DFT results

Within r²SCAN+rVV10, TaMo4Se10 (P1) is found to have a resistivity times mean free path along worst axis of 95.2 ×10⁻¹⁶ Ω m².
Within r2SCAN, Ti3Pd12Ag (P4/mmm) is found to have a states at the Fermi level of 0.42 per eV per atom.
Within r²SCAN+U+rVV10, Rb2NaTiCl6 (Immm) is found to have an electron density of states mass of 2.8 m_e, an effective density of conduction states at 300 K of 1.2e+20 per cm³, a distance to the next conduction band of its spin of 0.02 eV, a distance to the conduction bottom of the other spin of 0.64 eV, a hole mass of 4.1 m_e and a hole density of states mass of 2.3 m_e.
YAsSe (Pnma) was studied in r2SCAN, where its formation energy equals -1.68 eV per atom.
Y5TaRu6 (Immm) was studied in r2SCAN, where its field gradient Vzz (Ta) equals 3.11 ×10²¹ V/m², its field gradient's asymmetry (Ta) equals 0.19, its quadrupole coupling size (Ta) equals 239 MHz and its highest NQR line (Ta) equals 50.9 MHz.
Within PBEsol, AlWTiHf2N5 (Imm2) is found to have a density of states within about 0.2 eV of the Fermi level of 0.387 states/eV per atom.
Within r²SCAN+rVV10, ZrWMoO7 (P-1) is found to have a volume of 11.9 Å³ per atom.
MgPd2PtB (P4/mmm) was studied in r2SCAN, where its bulk modulus equals 165 GPa.